Crystal  Space group  Method  Heat capacity at constant pressure at 300 K by r2SCAN [J/(mol K)]
CdIn4Sb4S  R3m  r2SCAN+rVV10, quasi-harmonic to first order, at constant pressure, with the electrons' part, if any  241
Lu2IBr5  F222  r2SCAN, quasi-harmonic to first order, at constant pressure, with the electrons' part, if any  196.8
Tb4Bi3  I-43d  r2SCAN+rVV10, quasi-harmonic to first order, at constant pressure, with the electrons' part, if any  178.5
YPd3Se4  Pm-3n  r2SCAN, quasi-harmonic to first order, at constant pressure, with the electrons' part, if any  194.4
Ti4GaC2  Cmcm  r2SCAN, quasi-harmonic to first order, at constant pressure, with the electrons' part, if any  142.1
Ca6ZrO8  Fm-3m  r2SCAN, quasi-harmonic to first order, at constant pressure, with the electrons' part, if any  314
LiAgO  I4/mmm  r2SCAN, quasi-harmonic to first order, at constant pressure, with the electrons' part, if any  61.5
ZrOTe  P4/nmm  r2SCAN+rVV10, quasi-harmonic to first order, at constant pressure, with the electrons' part, if any  65.4